r²SCAN predicts that VCo2Zn (Fm-3m) has a B0 of 187 GPa.